Calculated properties

We ran r²SCAN on trigonal Ge2PbSi5 (No. 156) and found that its lowest optical phonon at the zone centre (negative if imaginary) is 37.99 cm⁻¹. We ran r²SCAN on monoclinic GaMg3Zn3 (No. 12) and found that its electrons per atom (filled shells, Zn 3d) is 10, its band centre from the Fermi level (filled shells, Zn 3d) is -7.75 eV, its electrons per atom (filled shells, Ga 4s) is 1.6, its band centre from the Fermi level (filled shells, Ga 4s) is -6.63 eV, its electrons per atom (filled shells, Ga 4p) is 3.5 and its band centre from the Fermi level (filled shells, Ga 4p) is -3.25 eV. When orthorhombic zinc metagermanate (ZnGeO3) (No. 38) is calculated with PET-OMAD-S (machine-learned potential), the energy relative to the R-3 structure is 82.05 meV/atom. When holes in orthorhombic AgBaLaS3 (No. 63) is calculated with r²SCAN with spin–orbit coupling, the Seebeck coefficient at 300 K (doping 1e+18 per cm³) is 556 μV/K, the Seebeck coefficient at 300 K (doping 1e+19 per cm³) is 363 μV/K, the Seebeck coefficient at 300 K (doping 1e+20 per cm³) is 200 μV/K and the Seebeck coefficient at 300 K (doping 1e+21 per cm³) is 80 μV/K. We ran r²SCAN+rVV10 on LiTl2SrI5 (Cmc21) and found that its calculated band gap is 3.20 eV. When tetragonal Cu2KSe2 (No. 139) is calculated with r²SCAN, the absorption of a small sphere in water (400 to 700 nm) is 6.8 μm²/μm³ and the absorption of a small sphere in water (700 to 1350 nm) is 19 μm²/μm³. When orthorhombic CoNi2Ru2 (No. 71) is calculated with PBEsol, the density of states within about 0.2 eV of the Fermi level is 1.371 states/eV per atom, the spin polarisation near the Fermi level is -6.12 %, the shear modulus (Hill average) is 135.2 GPa, the Young's modulus (Hill average) is 348.9 GPa, the largest spin moment on one atom is 0.809 μB and the Poisson's ratio (Hill average) is 0.290. We ran r²SCAN with spin–orbit coupling on hexagonal BiInO2 (No. 194) (remark: The undoped crystal's own electrons and holes change the coefficient by 10 μV/K or more up to 10²¹ per cm³ at 300 K, up to 10²¹ at 600 K and up to 10²¹ at 900 K, and the second set's often at heavier doping and lower temperature too. Those values, of which some even have their sign reversed, hang on the overlap, and on giving electrons and holes the same relaxation time. r2SCAN can close a real gap) and found that its undoped conductivity over relaxation time (300 K) is 650 ×10¹⁸ per Ω m s, its undoped conductivity over relaxation time (600 K) is 640 ×10¹⁸ per Ω m s and its undoped conductivity over relaxation time (900 K) is 640 ×10¹⁸ per Ω m s. When a F-for-Te substitution (F(Te)) in monoclinic Cd2Mg2SeTe3 (No. 5) (crystallographic site 2a located at 0, 0.26, 0) is calculated with r²SCAN+rVV10 with HSE06 band edges, the transition level above valence band (+1/-1) is 1.56 eV and the transition level below conduction band (+1/-1) is 0.76 eV. When cubic GeRu (No. 221) is calculated with r²SCAN, the elastic constant (C11) is 436 GPa, the elastic constant (C12) is 133 GPa and the elastic constant (C44) is 50.8 GPa. When SnV2WO8 (Cmmm) is calculated with r²SCAN+U, the net moment is 0.00 μB per atom. We ran r²SCAN+U on a neutral Fe monovacancy (V(Fe)) in orthorhombic gallium iron oxide and found that its change of the net moment by a vacancy is 4 μB. When the tetragonal Fe2NiPt(212) surface (No. 123) is calculated with r²SCAN, the work function is 4.56 eV. We ran r²SCAN on the D019 Fe3Ga(0001) surface (terminated by Fe3Ga over Fe3Ga) and found that its surface energy is 1.87 J/m². When monoclinic Cu2Sb2Sr (No. 12) is calculated with r²SCAN, the plasma frequency is 2.04 eV, the rms Fermi velocity is 4.84 ×10⁵ m/s, the resistivity times mean free path is 63.8 ×10⁻¹⁶ Ω m², the lowest plasma frequency is 1.34 eV, the highest plasma frequency is 2.94 eV and the resistivity times mean free path along best axis is 33.4 ×10⁻¹⁶ Ω m². When tetragonal HfRuTi2 (No. 123) is calculated with r²SCAN, the interband ε2 (3 eV) is 19 and the interband ε2 (5 eV) is 10.